Computed values

monoclinic Bi2InTe3SeCl (Cm); PBEsol+D3; volume of the unit cell 462.4 Å³; number of atoms in the cell 16
trigonal LaMgNi2Si2 (P-3m1); DFT-r2SCAN; cell volume V 101.7 Å³; number of formula units Z 1
monoclinic Rb2HfBr4I2 (C2/m); MS-PBEl; unit cell volume 793.4 Å³; number of atoms in the cell 18
orthorhombic Cs2Pb2I4ClBr (Amm2); DFT-r2SCAN; cell volume 905.3 Å³; number of formula units Z 2
monoclinic MgHg3Ge2Se8 (C2); PET-OMat-S (machine-learned potential); volume of the unit cell (28 atoms) 782.8 Å³
rhombohedral In3VO7 (R3m); DFT-PBEsol; volume of the unit cell (hexagonal axes) 485.8 Å³; number of formula units Z 3; volume per atom 14.72 Å³
tetragonal YCoZnAl2 (I4mm); DFT (LDA); volume of the unit cell 164.3 Å³; number of formula units Z 2
fcc Ti; DFT-PBE; volume of the conventional unit cell 69.37 Å³; number of atoms in the cell 4; volume per atom 17.34 Å³
tetragonal PdBr4 (I4_1md); DFT (LDA); volume of the conventional unit cell (Z = 4) 487.3 Å³
tetragonal BaAu2Si2 (I4/mmm); vdW-DF-cx; unit cell volume (Z = 2) 208.0 Å³
trigonal Y3NiRh2 (P-3m1); DFT-r2SCAN; cell volume V (6 atoms) 118.6 Å³; volume per atom 19.76 Å³
tetragonal Sr2HfTiO6 (I4/m); LDA+U; volume of the conventional unit cell 247.7 Å³; number of formula units Z 2